DFT results

Task: estimate the fully quasi-harmonic phonons in HSE06 (with r²SCAN's k-mesh correction) result for zinc blende ZnS (space group #216).
Answer: mean linear thermal expansivity at T = 300 K from fully quasi-harmonic HSE06 phonons 7.4 ppm/K
In experiments on it, the linear thermal expansion coefficient is 6.36 10⁻⁶/K (zincblende, 300 K).